{"compound": "ordered SrSn2Sb0.5As1.5", "space_group": "Cm", "method": "r²SCAN", "mean distance from Sb to its 6 nearest neighbours [Å]": 3.117, "mean distance from As to its 6 nearest neighbours [Å]": 2.995}